Formula; Space group; System; Method; Calculated energy band gap [eV]
ordered AuAlSe0.5S1.5; C2; in the Ag2Al2SeS3 lattice; HSE06; 2.71
MnCoGe; P-62m; (10-10)-oriented surface, 10.5 Å slab; HSE06; 0.00